SOGGA11 run on SrGeSb2O8 in C2/m finished: unit-cell volume (24 atoms) = 395.8 Å³
PBE run on In₅N₂Sb₃ in I-4m2 finished: cell volume = 537.4 Å³, number of formula units Z = 2
PBE run on AcIr₂B₂ in I4/mmm finished: unit cell volume (10 atoms) = 166.2 Å³
HISS run on MgAg2SiTe4 in I-4 finished: cell volume V (Z = 2) = 498.2 Å³, volume per atom = 31.14 Å³
SevenNet-0+D3(BJ) (machine-learned potential) run on ZrS3 in P21/m finished: unit cell volume = 160.0 Å³, number of atoms in the cell = 8
r2SCAN+U run on NaCr₂F₆ in P1 finished: conventional cell volume (9 atoms) = 117.1 Å³, volume per atom = 13.01 Å³
r2SCAN run on Ca₆FeN₅ in R3c finished: volume of the unit cell (hexagonal axes) = 1253 Å³, number of atoms in the cell = 72
revPBE run on InVGe₂ in R3m finished: volume of the unit cell (hexagonal axes, 12 atoms) = 242.0 Å³
r2SCAN run on HfCuZn in P-6m2 finished: cell volume V = 47.10 Å³, number of formula units Z = 1
r2SCAN run on Tl-1212 TlSr₂YCu₂O₇ finished: volume of the conventional unit cell = 172.2 Å³, number of atoms in the cell = 13
HSE06 run on YMoO₃ in Pnma (remark: not the ground state) finished: volume of the conventional unit cell (Z = 4) = 244.0 Å³
PBE run on LuRuSi in Pnma finished: volume of the unit cell = 207.4 Å³, number of atoms in the cell = 12, volume per atom = 17.28 Å³
rVV10 run on C52H62Si2 in P-1 (remark: doubtful: the cell isn't fully relaxed) finished: unit cell volume (116 atoms) = 1054 Å³
r2SCAN run on PaCo2Zn in Fm-3m finished: cell volume (16 atoms) = 248.2 Å³
r2SCAN run on Sr2Pd3AuGe4 in C222 finished: cell volume (Z = 2) = 405.1 Å³
r2SCAN run on Ti₂Si₅ in P-4m2 finished: cell volume V = 1154 Å³, number of formula units Z = 11, volume per atom = 14.99 Å³
r2SCAN+rVV10 run on C₅H₅N₂NaO₄ in P-1 finished: conventional cell volume (34 atoms) = 348.2 Å³
HISS run on KLi₂NiO₂ in I4/mmm finished: unit cell volume = 153.5 Å³, number of formula units Z = 2
PET-OMat-S (machine-learned potential) run on PtAu₄Ag₄ in I4/mmm finished: cell volume = 315.3 Å³, number of formula units Z = 2
PBEsol run on MgZnCd2Te4 in Pm finished: conventional cell volume = 258.9 Å³, number of formula units Z = 1
r2SCAN run on Nb₂Cr₂CN in P4mm finished: cell volume V (6 atoms) = 67.73 Å³
LDA run on CaHN in Pnma finished: unit cell volume (12 atoms) = 129.0 Å³
SCAN+rVV10 run on Ge₃Si₂ in Imma finished: volume of the conventional unit cell (20 atoms) = 425.8 Å³
PBEsol run on Ru₂CuAl in Fm-3m finished: unit cell volume = 205.6 Å³, number of formula units Z = 4